First-principles data

| formula | symmetry | functional | result |
|---|---|---|---|
| In<sub>2</sub>B<sub>4</sub>AsPSb<sub>4</sub> | Cm | PET-OMAD-S (machine-learned potential) | volume of the conventional unit cell 486.1 Å³; number of formula units Z 2 |
| C<sub>5</sub>Si<sub>7</sub> | P3m1 | GGA-PBEsol | unit cell volume 140.0 Å³; number of atoms in the cell 12; volume per atom 11.67 Å³ |
| beryllium cadmium zinc telluride Be<sub>2</sub>CdZn<sub>3</sub>Te<sub>6</sub> | P3m1 | optPBE-vdW | unit cell volume 343.7 Å³; number of atoms in the cell 12 |
| BaPd(IO<sub>3</sub>)<sub>4</sub> | P1 | r²SCAN | volume of the conventional unit cell (Z = 1) 304.2 Å³ |